First-principles data

Formula  Symmetry  Method  Electronic heat capacity coefficient γ [mJ/(mol K²)]
WTiO₄  Imm2  PBEsol+DMFT  4.770
NbAl₈  I4/mmm  PBEsol+DMFT  14.499